Computed values

DFT-r2SCAN predicts that rhombohedral Al2Ga2Rh3 (space group R-3m, #166) has an unscreened free-electron (Drude) plasma energy of 5.35 eV, a smallest principal Drude plasma energy ħω_p of 4.53 eV, a lowest volume plasmon energy E_p of 19.41 eV, a localised surface plasmon Q factor (−ε_1/ε_2) for 633 nm light of 0.17, an opaque-surface solar absorptance α_sol of 40 % and a visible light transmittance of a 10 nm film of 28 %.
r²SCAN+rVV10 gives rhombohedral HgSbAs (space group R3m, #160) an unscreened free-electron (Drude) plasma energy of 2.55 eV, a smallest principal Drude plasma energy ħω_p of 2.39 eV, a lowest volume plasmon energy E_p of 0.59 eV, an interband transition threshold of 0.82 eV, an extent of the optically clear region above the plasmon energy of 0.23 eV and an opaque-surface solar absorptance α_sol of 56 %.